First-principles data

HgZn2Te3 [Cc, #9], point defect F_Te, site 4a at 0.14 0.09 0.39 by r²SCAN+rVV10 with HSE06 band edges => zero phonon line (hole capture at charge 0) 1.13 eV, mean phonon energy (hole capture at charge 0) 8 meV, classical barrier to nonradiative capture (hole capture at charge 0) 0.02 eV
C19H17BrO2 [P21] by r²SCAN with spin–orbit coupling => r2SCAN gap with the coupling 3.41 eV